Computed values

- zinc blende ZnS (#216), Na(Zn)-Cl(S) pair: r2SCAN meta-GGA ΔE relative to the closest pair (lowest found, q = 0, d = 4.47 Å) 0.55 eV
- θ-Al2O3, N(O)-F(O) pair: r2SCAN meta-GGA ΔE relative to the closest pair (lowest found, q = 0, d = 3.86 Å) 0.26 eV, ΔE relative to the closest pair (lowest found, q = 0, d = 4.24 Å) 0.48 eV
- rutile GeO2 (#136), v(O)-v(Ge) pair: r2SCAN meta-GGA (remark: v_Ge–v_O can rearrange into a lower defect) ΔE relative to the closest pair (lowest found, q = -2, d = 3.35 Å) 2.12 eV, ΔE relative to the closest pair (lowest found, q = -2, d = 3.45 Å) 1.93 eV, ΔE relative to the closest pair (lowest found, q = -2, d = 3.93 Å) 2.36 eV, ΔE relative to the closest pair (lowest found, q = -2, d = 4.33 Å) 1.44 eV, ΔE relative to the closest pair (lowest found, q = -2, d = 4.41 Å) 1.92 eV
- B1 MgO, Ga(Mg)-Al(Mg) pair: r2SCAN meta-GGA ΔE relative to the closest pair (lowest found, q = +2, d = 4.21 Å) 0.02 eV
- wurtzite ZnO, S(O)-In(Zn) pair: r2SCAN meta-GGA ΔE relative to the closest pair (lowest found, q = +1, d = 3.23 Å) -0.30 eV, ΔE relative to the closest pair (lowest found, q = +1, d = 3.79 Å) -0.16 eV, ΔE relative to the closest pair (lowest found, q = +1, d = 4.57 Å) -0.08 eV
- 4H-SiC (#186), v(C)-N(C) pair: r2SCAN meta-GGA ΔE relative to the closest pair (lowest found, q = +1, d = 4.35 Å) 0.09 eV, ΔE relative to the closest pair (lowest found, q = +1, d = 4.36 Å) 0.12 eV
- hexagonal La2O3, v(O)-Y(La) pair: r2SCAN meta-GGA ΔE relative to the closest pair (lowest found, q = +2, d = 3.68 Å) 0.27 eV, ΔE relative to the closest pair (lowest found, q = +2, d = 4.59 Å) 0.42 eV, ΔE relative to the closest pair (lowest found, q = +2, d = 4.64 Å) 0.39 eV, ΔE relative to the closest pair (lowest found, q = +2, d = 5.39 Å) 0.30 eV
- zircon-type HfSiO4, N(O)-B(Si) pair: r2SCAN meta-GGA ΔE relative to the closest pair (lowest found, q = -2, d = 3.3 Å) -0.25 eV, ΔE relative to the closest pair (lowest found, q = -2, d = 3.53 Å) -0.33 eV, ΔE relative to the closest pair (lowest found, q = -2, d = 3.99 Å) -0.38 eV, ΔE relative to the closest pair (lowest found, q = -2, d = 4.34 Å) -0.37 eV
- monoclinic HfO2 (P21/c), Ca on Hf's site next to Lu on Hf's site: r2SCAN meta-GGA ΔE relative to the closest pair (lowest found, q = -3, d = 4.54 Å) -0.12 eV